Mn2AlB2 MAB phase (Cmmm), +3% biaxial strain in the (001) plane, other dimensions held | PBEsol+DMFT | Sommerfeld coefficient 22.355 mJ/(mol K²)